compound; space group; theory; result
PbSnGe2; P-4m2; DFT-PBE; "cell volume 127.6 Å³; number of atoms in the cell 4"
cadmium mercury oxide (CdHg₃O₄); Pm, no. 6; r2SCAN+D3(BJ); "cell volume 122.7 Å³; number of formula units Z 1; volume per atom 15.34 Å³"